At the r2SCAN, intrinsic part, bands filled at 300 K level, Al₃Pd₂Ti [P4/mmm, No. 123] shows a spin Hall conductivity in r2SCAN with the spin along its own flow of 23 ħ/e S/cm and a spin Hall conductivity in r2SCAN of 49 ħ/e S/cm.
At the r2SCAN, intrinsic part, bands filled at 300 K level, Sc₅Sb₄S [I4/mmm, No. 139] shows a spin Hall conductivity in r2SCAN with the spin along its own flow of 21 ħ/e S/cm and a spin Hall conductivity in r2SCAN of -36 ħ/e S/cm.